Simulation summary

Formula  Space group  Method  Remark  Polycrystalline longitudinal sound velocity [km/s]  S-wave velocity of the polycrystalline material [km/s]  Elastic Debye temperature θD [K]
CoPt  Pmma  HSE  not the ground state  4.103  1.926  266.7
Ca4Co4BCSi2  C2/m  GGA-PBEsol  -  6.100  3.110  403.7
Ba2AlSbO6  Fm-3m  GGA-PBEsol  -  6.607  3.878  550.8
GaAlB2As4  Amm2  GGA-PBEsol  -  6.112  3.637  458.6